Calculated properties

According to r2SCAN+rVV10, La3S4Br in Pnma has an energy liberated by reaction with solid Al of 0.00 eV per Al atom and a mass of Al taken up in step 1 relative to initial sample mass of 0.0 %.